With DFT-r2SCAN, we obtain for Ir3PtB3 in R-3 a distance to the convex hull of 93 meV per atom, a crystal binding energy relative to isolated atoms of 6.70 eV per atom, a density of states at the Fermi level of 0.26 per eV per atom, a band value of the electronic specific heat coefficient of 4.34 mJ/(mol K²), a mass density of 15.41 g/cc and a formation energy with SOC of -0.153 eV per atom.

Calculations on Mg9Pd11Ga4 in Cmmm with DFT-r2SCAN yield a distance to the convex hull of 21 meV per atom, a crystal binding energy relative to isolated atoms of 3.66 eV per atom, a density of states at the Fermi level of 0.28 per eV per atom, a band value of the electronic specific heat coefficient of 16.1 mJ/(mol K²) and a mass density of 7.30 g/cc.

Calculations on Mg3CuGa2 in Pnma with DFT-r2SCAN yield a distance to the convex hull of 42 meV per atom, a crystal binding energy relative to isolated atoms of 2.60 eV per atom, a density of states at the Fermi level of 0.27 per eV per atom, a band value of the electronic specific heat coefficient of 3.90 mJ/(mol K²) and a mass density of 4.24 g/cc.

As measured, Nb3S4 (P63/m) has a Sommerfeld coefficient of 13.58 mJ/(mol K²). With DFT-r2SCAN, we obtain for Nb3S4 in P63/m a distance to the convex hull of 0.0 meV per atom, a crystal binding energy relative to isolated atoms of 5.75 eV per atom, a density of states at the Fermi level of 0.48 per eV per atom, a band value of the electronic specific heat coefficient of 7.91 mJ/(mol K²) and a mass density of 4.95 g/cc.

Calculations on Pd5In2Ge in Pbam with DFT-r2SCAN yield a distance to the convex hull of 23 meV per atom, a crystal binding energy relative to isolated atoms of 4.19 eV per atom, a density of states at the Fermi level of 0.34 per eV per atom, a band value of the electronic specific heat coefficient of 6.48 mJ/(mol K²) and a mass density of 10.7 g/cc.

Calculations on MgPd5As2 in C2/m with DFT-r2SCAN yield a distance to the convex hull of 102 meV per atom, a crystal binding energy relative to isolated atoms of 3.89 eV per atom, a density of states at the Fermi level of 0.39 per eV per atom, a band value of the electronic specific heat coefficient of 7.28 mJ/(mol K²) and a mass density of 9.31 g/cc.

Calculations on La12Ag5In in Immm with DFT-r2SCAN yield a distance to the convex hull of 38 meV per atom, a crystal binding energy relative to isolated atoms of 3.75 eV per atom, a density of states at the Fermi level of 1.25 per eV per atom, a band value of the electronic specific heat coefficient of 53.1 mJ/(mol K²) and a mass density of 6.68 g/cc.

Calculations on TaNiRuCu in Pmmm with DFT-r2SCAN yield a distance to the convex hull of 59 meV per atom, a crystal binding energy relative to isolated atoms of 5.92 eV per atom, a density of states at the Fermi level of 0.18 per eV per atom, a band value of the electronic specific heat coefficient of 1.72 mJ/(mol K²), a mass density of 12.73 g/cc and a formation energy with SOC of -0.228 eV per atom.

Calculations on ScHf3Co4 in Pmmm with DFT-r2SCAN yield a distance to the convex hull of 0.0 meV per atom, a crystal binding energy relative to isolated atoms of 5.66 eV per atom, a density of states at the Fermi level of 0.40 per eV per atom, a band value of the electronic specific heat coefficient of 7.52 mJ/(mol K²), a mass density of 10.71 g/cc and a formation energy with SOC of -0.414 eV per atom.

With DFT-r2SCAN, we obtain for V9W4 in R-3m a distance to the convex hull of 38 meV per atom, a crystal binding energy relative to isolated atoms of 5.70 eV per atom, a density of states at the Fermi level of 0.57 per eV per atom, a band value of the electronic specific heat coefficient of 17.4 mJ/(mol K²), a mass density of 10.79 g/cc and a formation energy with SOC of -0.010 eV per atom.

In experiments on HgS (alpha, P3121), the density is 8.1 g/cm³ (298 K). In experiments on HgS (phase not stated), the cohesive energy is 391 kJ/mol, or 2.03 eV per atom (heats of formation). In experiments on HgS (red, P3121), the formation enthalpy is -13.9 kcal/mol (298 K). With r²SCAN+rVV10, we obtain for HgS in P42/mnm a distance to the convex hull of 83 meV per atom, a crystal binding energy relative to isolated atoms of 2.07 eV per atom, a density of states at the Fermi level of 0.002 per eV per atom, a band value of the electronic specific heat coefficient of 0.010 mJ/(mol K²), a mass density of 7.20 g/cc and a formation energy with SOC of -0.170 eV per atom.

With DFT-r2SCAN, we obtain for Ag2MgF5 in Pbcn a distance to the convex hull of 104 meV per atom, a crystal binding energy relative to isolated atoms of 3.61 eV per atom, a density of states at the Fermi level of 0.12 per eV per atom, a band value of the electronic specific heat coefficient of 2.32 mJ/(mol K²) and a mass density of 4.89 g/cc.

With DFT-r2SCAN, we obtain for Mg8Ga2Ge in C2/m a distance to the convex hull of 70 meV per atom, a crystal binding energy relative to isolated atoms of 2.23 eV per atom, a density of states at the Fermi level of 0.28 per eV per atom, a band value of the electronic specific heat coefficient of 7.2 mJ/(mol K²) and a mass density of 2.94 g/cc.

With DFT-r2SCAN, we obtain for Zr2Cr3Si4 in P21/c a distance to the convex hull of 2 meV per atom, a crystal binding energy relative to isolated atoms of 5.06 eV per atom, a density of states at the Fermi level of 0.32 per eV per atom, a band value of the electronic specific heat coefficient of 6.84 mJ/(mol K²) and a mass density of 5.74 g/cc.

Calculations on TaCuGaAl in Pmmm with DFT-r2SCAN yield a distance to the convex hull of 62 meV per atom, a crystal binding energy relative to isolated atoms of 4.82 eV per atom, a density of states at the Fermi level of 0.23 per eV per atom, a band value of the electronic specific heat coefficient of 2.12 mJ/(mol K²), a mass density of 9.72 g/cc and a formation energy with SOC of -0.248 eV per atom.

With DFT-r2SCAN, we obtain for TiTa6Nb5 in Immm a distance to the convex hull of 21 meV per atom, a crystal binding energy relative to isolated atoms of 7.03 eV per atom, a density of states at the Fermi level of 1.33 per eV per atom, a band value of the electronic specific heat coefficient of 37.7 mJ/(mol K²), a mass density of 12.32 g/cc and a formation energy with SOC of 0.011 eV per atom.